DFT results

Fe2 Ni1 Pd1 in P4/mmm
functional: PET-OMat-S (machine-learned potential)
conventional cell volume (4 atoms): 50.06 Å³

Cu1 Fe2 Mo1 Pt4 in P4/mmm
functional: HSE
conventional cell volume: 114.0 Å³
number of atoms in the cell: 8

Y2Mg3Rh2 in C2/m
functional: r²SCAN
conventional cell volume (14 atoms): 299.9 Å³
volume per atom: 21.42 Å³

PaHf2Se6 in C2/m
functional: r2SCAN+rVV10
conventional cell volume: 490.3 Å³
number of formula units Z: 2
volume per atom: 27.24 Å³

As2 Mo1 V1 in P-6m2
functional: MACE-MPA-0 (machine-learned potential)
conventional cell volume: 127.4 Å³
number of formula units Z: 2

Hf1 Se8 Ta1 Zr2 in P2/m
functional: rev-vdW-DF2
conventional cell volume: 289.0 Å³
number of formula units Z: 1

Al3 As3 In1 Sb1 in P1
functional: LC-ωPBE
conventional cell volume: 394.7 Å³
number of formula units Z: 2
volume per atom: 24.67 Å³

half-Heusler ScPtSb in F-43m
functional: r²SCAN
conventional cell volume (12 atoms): 256.3 Å³

NaLiCl2 in P4/mmm
functional: WC
conventional cell volume: 79.11 Å³
number of atoms in the cell: 4

orthorhombic perovskite BTO
functional: r²SCAN
conventional cell volume (10 atoms): 131.4 Å³
volume per atom: 13.14 Å³

rhombohedral perovskite cesium germanium triiodide
functional: r²SCAN
conventional cell volume (hexagonal axes): 668.6 Å³
number of formula units Z: 3

Br2 Cl3 Ge1 Y1 in P21/m
functional: r2SCAN+D4
conventional cell volume (Z = 2): 412.6 Å³
volume per atom: 29.47 Å³

Co1 Fe4 Sb4 in I4/m
functional: GGA-PBEsol
conventional cell volume (Z = 2): 309.3 Å³

In1 N2 Si1 Ti4 in P-6m2
functional: r²SCAN
conventional cell volume (Z = 1): 106.8 Å³

Ge1 Ta1 in P213
functional: LAK
conventional cell volume (Z = 4): 137.3 Å³

Ga1 In1 Ni4 Zr2 in P-3m1
functional: r²SCAN
conventional cell volume (8 atoms): 121.3 Å³

Cd1 Na2 Sb2 Sr1 in Pmc21
functional: r²SCAN
conventional cell volume (12 atoms): 355.0 Å³

C2 Si1 Sn1 in P63mc
functional: GGA-PBE
conventional cell volume: 107.4 Å³
number of formula units Z: 2

Bi2 Mn1 O6 Sc1 in C2/c
functional: r²SCAN
conventional cell volume (Z = 4): 520.8 Å³

Ca1 Cu4 Sn1 in F-43m
functional: MACE-MPA-0 (machine-learned potential)
conventional cell volume: 383.1 Å³
number of formula units Z: 4

palladium monosilicide in P213
functional: AM05
conventional cell volume (8 atoms): 111.1 Å³

half-Heusler VCoSn in F-43m
functional: r²SCAN
conventional cell volume (12 atoms): 191.5 Å³

Nb1 O4 Zr1 in P4/mmm
functional: GGA-PBEsol
conventional cell volume (Z = 1): 62.75 Å³

C12H18MoS6 in P-1
functional: r2SCAN+rVV10
conventional cell volume: 840.6 Å³
number of atoms in the cell: 74
volume per atom: 11.36 Å³

rocksalt cadmium telluride in Fm-3m
functional: GGA-PBE
conventional cell volume: 228.1 Å³
number of atoms in the cell: 8

tungsten digermanide in I4/mmm
functional: BLYP
conventional cell volume (6 atoms): 98.71 Å³
volume per atom: 16.45 Å³

Mn3 Ti3 V2 in Immm
functional: r²SCAN
conventional cell volume: 217.9 Å³
number of formula units Z: 2
volume per atom: 13.62 Å³

C7H8Se in P21
functional: rVV10
conventional cell volume (Z = 2): 335.6 Å³
volume per atom: 10.49 Å³

Cl9 Cu2 K1 Mo2 in R32
functional: r²SCAN
conventional cell volume (hexagonal axes, 42 atoms): 1086 Å³
volume per atom: 25.85 Å³

Co1 Si4 Ti3 in Pm
functional: PET-OMat-S (machine-learned potential)
conventional cell volume: 112.5 Å³
number of formula units Z: 1

Mn4 O5 Zn1 in P63mc
functional: r2SCAN+U
conventional cell volume (20 atoms): 260.0 Å³
volume per atom: 13.00 Å³

Lu2 N1 Sn1 in R-3m
functional: DFT-LDA
conventional cell volume (hexagonal axes, Z = 3): 216.8 Å³